Calculated properties

Crystal & Space group & Case & Theory & Result \\
\hline
hexagonal WN & #187 & on the lattice of WC & GGA-PBEsol & density of states within about 0.2 eV of the Fermi energy 0.495 states/eV per atom; Fermi velocity averaged over the Fermi surface 7.116 10⁵ m/s \\
SiTe2 & - & sheet, two layers, turned 180°, Te over Si & PBE+D3(BJ) & density of states within about 0.2 eV of the Fermi energy 0.469 states/eV per atom; adhesion energy between the two layers 0.392 J/m2 \\
PdAg$_{3}$(11$\bar{2}$0) & #187 & 4.2 Å film & r²SCAN & density of states within about 0.2 eV of the Fermi energy 0.418 states/eV per atom \\
RuNiSi$_{4}$(101) & #123 & 6.4 Å film & GGA-PBE & density of states within about 0.2 eV of the Fermi energy 0.400 states/eV per atom \\